{"compound": "zinc tungsten nitride (Zn3WN4)", "space_group": "Pmn21", "method": "DFT (PBE)", "unit cell volume (16 atoms) [Å³]": 200.5}
{"compound": "Co3Ni3Cu intermetallic", "space_group": "P4/nmm", "method": "r2SCAN meta-GGA", "unit cell volume (14 atoms) [Å³]": 150.4, "volume per atom [Å³]": 10.74}
{"compound": "Ca3AsBr3", "space_group": "Pm-3m", "method": "DFT (PBE)", "unit cell volume [Å³]": 211.4, "number of atoms in the cell": 7, "volume per atom [Å³]": 30.20}
{"compound": "Na2YAsO4", "space_group": "P2/m", "method": "HSE06 hybrid DFT", "unit cell volume [Å³]": 103.4, "number of formula units Z": 1}
{"compound": "ScTiNb2CN3", "space_group": "P3m1", "method": "r2SCAN meta-GGA", "unit cell volume [Å³]": 84.56, "number of formula units Z": 1}
{"compound": "Ca3ZrCAs2", "space_group": "P-6m2", "method": "DFT (PBEsol)", "unit cell volume (Z = 1) [Å³]": 166.2, "volume per atom [Å³]": 23.75}
{"compound": "cesium molybdenum selenide (Cs2MoSe4)", "space_group": "Pnma", "method": "r2SCAN+rVV10", "unit cell volume [Å³]": 1003, "number of formula units Z": 4, "volume per atom [Å³]": 35.83}
{"compound": "Sn2H2Cl4", "space_group": "P21/c", "method": "rVV10", "unit cell volume (Z = 2) [Å³]": 391.6}
{"compound": "Al5N4As", "space_group": "I-4", "method": "PET-MAD-S 1.6+D3(BJ) (machine-learned potential)", "unit cell volume [Å³]": 244.0, "number of formula units Z": 2}
{"compound": "MgCdZn3S5", "space_group": "R3m", "method": "DFT (PBEsol)", "unit cell volume (hexagonal axes) [Å³]": 628.3, "number of formula units Z": 3}
{"compound": "calcium magnesium oxide (CaMgO2)", "space_group": "P4/nmm", "method": "AM05", "unit cell volume [Å³]": 101.9, "number of atoms in the cell": 8}
{"compound": "LiTiPtGa intermetallic", "space_group": "P-43m", "method": "TPSS", "unit cell volume (Z = 4) [Å³]": 231.0, "volume per atom [Å³]": 14.44}